Computed values

1. CaRh$_{6}$Ge$_{3}$Si (P$\bar{6}$m2, No. 187): DFT-r2SCAN cell volume (11 atoms) 166.3 Å³
2. Hf$_{2}$ZrS$_{3}$Se$_{3}$ (P31m, No. 157): HSE06+D3 cell volume V 218.7 Å³, number of formula units Z 1, volume per atom 24.30 Å³
3. Ca2BiSb2 (Immm): DFT (LDA) cell volume (Z = 2) 287.1 Å³, volume per atom 28.71 Å³
4. Mg9In14GeS32 (R3m): DFT-r2SCAN volume of the unit cell (hexagonal axes, Z = 3) 3738 Å³
5. Nb$_{2}$Ru$_{3}$Zn (Cmmm, No. 65): DFT-r2SCAN unit cell volume (Z = 2) 179.6 Å³
6. CaHfSiO$_{5}$ (C2/c, No. 15): DFT-r2SCAN unit-cell volume 405.4 Å³, number of formula units Z 4
7. TaTc (Pm$\bar{3}$m, No. 221): DFT-r2SCAN conventional cell volume (Z = 1) 31.88 Å³
8. cubic perovskite CsSrCl$_{3}$: DFT-PBEsol cell volume 177.0 Å³, number of atoms in the cell 5
9. W$_{3}$MoS$_{3}$Se$_{5}$ (P3m1, No. 156): SevenNet-l3i5+D3(BJ) (machine-learned potential) cell volume 227.9 Å³, number of formula units Z 1, volume per atom 18.99 Å³
10. Zn$_{4}$SiGeO$_{8}$ (F$\bar{4}$3m, No. 216): rigid-ion Morse (force field) cell volume 544.9 Å³, number of formula units Z 4
11. MgCdSTe (P3m1, No. 156): PET-OMat-S+D3(BJ) (machine-learned potential) cell volume (4 atoms) 114.6 Å³
12. CsTlLa$_{2}$Th$_{2}$Ti$_{2}$O$_{12}$ (Pmma, No. 51): DFT-r2SCAN volume of the conventional unit cell 639.2 Å³, number of formula units Z 2, volume per atom 15.98 Å³